DFT-HSE06 gives LiRuF$_6$ in #148 a computed band gap of 3.63 eV.
DFT-HSE06 gives Mo$_2$Ru$_4$RhAl in #166 a computed band gap of 0.00 eV.
DFT-HSE06 gives Zn$_2$GaV$_3$O$_{11}$ in #2 a computed band gap of 4.15 eV.
HSE12 gives NaLiBe$_2$Bi$_2$ in #164 a computed band gap of 0.94 eV.
r2SCAN+U+rVV10 gives Rb$_4$MnSbCl$_{12}$ in #123 a computed band gap of 0.19 eV.
DFT-r2SCAN gives NbOs$_2$Ir in #123 a computed band gap of 0.00 eV.
r2SCAN+rVV10 gives Rb$_2$InGe$_4$As$_7$ in #8 (treated as non-magnetic) a computed band gap of 0.46 eV.
DFT-HSE06 predicts that CaCo$_2$P$_2$ in #164 has a computed band gap of 0.00 eV.
DFT-HSE06 gives Ni$_{15}$Cu$_4$Ge in #123 a computed band gap of 0.00 eV.
DFT-HSE06 predicts that Ba$_2$PdO$_3$ in #71 has a computed band gap of 1.68 eV.
r2SCAN+rVV10 gives Zn$_5$S$_2$SeTe$_2$ in #8 ((001) plane strained biaxially by +2%) a computed band gap of 1.56 eV.
DFT-HSE06 predicts that NbRhSn in #216 has a computed band gap of 1.31 eV.
DFT-r2SCAN predicts that ScPdGa$_2$ in #62 has a computed band gap of 0.00 eV.
BLYP+U gives Zn$_2$GaAl$_3$O$_8$ in #166 ((0001) plane strained biaxially by -1.2%) a computed band gap of 4.21 eV.
DFT-r2SCAN predicts that Fe$_6$Rh$_5$Pd in #71 has a computed band gap of 0.00 eV.
DFT-HSE06 gives Tl3Sr2PaO6 in C2/m a computed band gap of 2.87 eV.
DFT-PBEsol predicts that SrYAuS$_3$ in #63 has a computed band gap of 1.52 eV.
DFT-HSE06 predicts that InGeTe3 in P-31m has a computed band gap of 1.05 eV.
DFT-HSE06 predicts that ZnCrPuO$_6$ in #163 has a computed band gap of 1.72 eV.
DFT-HSE06 gives WTe$_2$ (tungsten ditelluride) in #186 a computed band gap of 0.00 eV. Experiment gives WTe2 (1T', 6-layer polytype) a band gap of 0.06 eV (quantum spin Hall monolayer on bilayer graphene/6H-SiC, ARPES).
DFT-HSE06 gives InGa$_2$P$_2$As in #119 (at 6 GPa) a computed band gap of 1.98 eV.
DFT-HSE06 gives ScRuAl in #107 a computed band gap of 0.37 eV.
DFT-HSE06 predicts that CoScF$_5$ in #15 has a computed band gap of 5.34 eV.
DFT-HSE06 predicts that Hf$_4$V$_2$O$_{13}$ in #15 has a computed band gap of 3.67 eV.